First-principles data

r²SCAN gives orthorhombic Zn6Mg5 (081) (space group Cmmm) an electron work function of 3.8 eV.